First-principles data

r2SCAN+U predicts that TiVO4 (space group C2/m) has a rms displacement along one axis at 0 K (Ti) of 0.039 Å, a rms displacement along one axis at 0 K (V) of 0.037 Å and a rms displacement along one axis at 0 K (O) of 0.057 Å.

r²SCAN predicts that colquiriite-type LiSrAlF₆ has a rms displacement along one axis at 0 K (Li) of 0.086 Å, a rms displacement along one axis at 0 K (Sr) of 0.043 Å, a rms displacement along one axis at 0 K (Al) of 0.047 Å and a rms displacement along one axis at 0 K (F) of 0.066 Å.

r²SCAN predicts that monoclinic La₂SiO₅ has a rms displacement along one axis at 0 K (La) of 0.033 Å, a rms displacement along one axis at 0 K (Si) of 0.042 Å and a rms displacement along one axis at 0 K (O) of 0.059 Å.

r²SCAN predicts that orthorhombic KGd₂CuS₄ (space group No. 63) has a rms displacement along one axis at 0 K (K) of 0.064 Å, a rms displacement along one axis at 0 K (Gd) of 0.035 Å, a rms displacement along one axis at 0 K (Cu) of 0.051 Å and a rms displacement along one axis at 0 K (S) of 0.052 Å.

r²SCAN predicts that rhombohedral NaBa₃TaO₆ (space group No. 167) has a rms displacement along one axis at 0 K (Na) of 0.063 Å, a rms displacement along one axis at 0 K (Ba) of 0.036 Å, a rms displacement along one axis at 0 K (Ta) of 0.028 Å and a rms displacement along one axis at 0 K (O) of 0.061 Å.

r2SCAN+rVV10 predicts that anti-K2NiF4-type Ca₄Sb₂O has a rms displacement along one axis at 0 K (Ca) of 0.053 Å, a rms displacement along one axis at 0 K (Sb) of 0.039 Å and a rms displacement along one axis at 0 K (O) of 0.070 Å.

r²SCAN gives tetragonal Ag₆SiO₄(SO₄) (space group No. 141) a rms displacement along one axis at 0 K (Ag) of 0.044 Å, a rms displacement along one axis at 0 K (Si) of 0.044 Å, a rms displacement along one axis at 0 K (S) of 0.044 Å and a rms displacement along one axis at 0 K (O) of 0.063 Å.

r²SCAN gives NiSi (space group Pmmn) a rms displacement along one axis at 0 K (Ni) of 0.041 Å and a rms displacement along one axis at 0 K (Si) of 0.047 Å.

r²SCAN predicts that orthorhombic K₂Ag₂GeS₄ (space group No. 70) has a rms displacement along one axis at 0 K (K) of 0.073 Å, a rms displacement along one axis at 0 K (Ag) of 0.055 Å, a rms displacement along one axis at 0 K (Ge) of 0.044 Å and a rms displacement along one axis at 0 K (S) of 0.059 Å.

r²SCAN predicts that orthorhombic BaTb₂ZnO₅ (space group No. 62) has a rms displacement along one axis at 0 K (Ba) of 0.038 Å, a rms displacement along one axis at 0 K (Tb) of 0.029 Å, a rms displacement along one axis at 0 K (Zn) of 0.039 Å and a rms displacement along one axis at 0 K (O) of 0.058 Å.

r²SCAN gives cubic HfTi₃N₄ (space group No. 221) a rms displacement along one axis at 0 K (Hf) of 0.025 Å, a rms displacement along one axis at 0 K (Ti) of 0.041 Å and a rms displacement along one axis at 0 K (N) of 0.050 Å.

r²SCAN predicts that orthorhombic Cu₃MnSe₂S₂ (space group No. 35) has a rms displacement along one axis at 0 K (Cu) of 0.051 Å, a rms displacement along one axis at 0 K (Mn) of 0.044 Å, a rms displacement along one axis at 0 K (Se) of 0.044 Å and a rms displacement along one axis at 0 K (S) of 0.052 Å.

r2SCAN+U gives rhombohedral Ni₂MnGeO₆ (space group No. 146) a rms displacement along one axis at 0 K (Ni) of 0.037 Å, a rms displacement along one axis at 0 K (Mn) of 0.033 Å, a rms displacement along one axis at 0 K (Ge) of 0.033 Å and a rms displacement along one axis at 0 K (O) of 0.050 Å.

r²SCAN predicts that monoclinic Ca₂MgRuO₆ (space group No. 14) has a rms displacement along one axis at 0 K (Ca) of 0.050 Å, a rms displacement along one axis at 0 K (Mg) of 0.048 Å, a rms displacement along one axis at 0 K (Ru) of 0.030 Å and a rms displacement along one axis at 0 K (O) of 0.057 Å.

r²SCAN gives orthorhombic Mg₂GeSiN₄ (space group No. 31) a rms displacement along one axis at 0 K (Mg) of 0.048 Å, a rms displacement along one axis at 0 K (Ge) of 0.033 Å, a rms displacement along one axis at 0 K (Si) of 0.039 Å and a rms displacement along one axis at 0 K (N) of 0.049 Å.

r2SCAN+U predicts that trigonal Ca₂NiMnO₆ (space group No. 149) has a rms displacement along one axis at 0 K (Ca) of 0.047 Å, a rms displacement along one axis at 0 K (Ni) of 0.035 Å, a rms displacement along one axis at 0 K (Mn) of 0.036 Å and a rms displacement along one axis at 0 K (O) of 0.055 Å.

r²SCAN gives RhSnTe (space group P21/c) a rms displacement along one axis at 0 K (Rh) of 0.033 Å, a rms displacement along one axis at 0 K (Sn) of 0.035 Å and a rms displacement along one axis at 0 K (Te) of 0.034 Å.

r2SCAN+rVV10 predicts that monoclinic CuGaTeSe (space group No. 9) has a rms displacement along one axis at 0 K (Cu) of 0.052 Å, a rms displacement along one axis at 0 K (Ga) of 0.044 Å, a rms displacement along one axis at 0 K (Te) of 0.038 Å and a rms displacement along one axis at 0 K (Se) of 0.042 Å.

r²SCAN gives CsAlO2 (space group Fd-3m) a rms displacement along one axis at 0 K (Cs) of 0.046 Å, a rms displacement along one axis at 0 K (Al) of 0.043 Å and a rms displacement along one axis at 0 K (O) of 0.068 Å.

r²SCAN predicts that Mn5C2 (space group C2/c) has a rms displacement along one axis at 0 K (Mn) of 0.040 Å and a rms displacement along one axis at 0 K (C) of 0.060 Å.

r2SCAN+rVV10 gives tetragonal KNiPS₄ (space group No. 136) a rms displacement along one axis at 0 K (K) of 0.071 Å, a rms displacement along one axis at 0 K (Ni) of 0.050 Å, a rms displacement along one axis at 0 K (P) of 0.054 Å and a rms displacement along one axis at 0 K (S) of 0.062 Å.

r2SCAN+U predicts that tetragonal CrGeNbO₆ (space group No. 102) has a rms displacement along one axis at 0 K (Cr) of 0.035 Å, a rms displacement along one axis at 0 K (Ge) of 0.033 Å, a rms displacement along one axis at 0 K (Nb) of 0.032 Å and a rms displacement along one axis at 0 K (O) of 0.051 Å.

r²SCAN gives farringtonite (Mg₃(PO₄)₂) a rms displacement along one axis at 0 K (Mg) of 0.051 Å, a rms displacement along one axis at 0 K (P) of 0.040 Å and a rms displacement along one axis at 0 K (O) of 0.057 Å.

r2SCAN+rVV10 predicts that orthorhombic BaCu₂Te₂ (space group No. 62) has a rms displacement along one axis at 0 K (Ba) of 0.041 Å, a rms displacement along one axis at 0 K (Cu) of 0.056 Å and a rms displacement along one axis at 0 K (Te) of 0.039 Å.